Calculated properties

Sc₄CoNi₂ [No. 166] by revTPSS => unit cell volume (hexagonal axes, 21 atoms) 357.0 Å³
MnPdGe [No. 189] by PBEsol => volume of the conventional unit cell (9 atoms) 128.2 Å³
GaAlPSb [No. 160] by PBEsol => conventional cell volume (hexagonal axes) 586.6 Å³, number of formula units Z 6
La₂Pd₂Al [No. 15] by r2SCAN => volume of the conventional unit cell (20 atoms) 464.8 Å³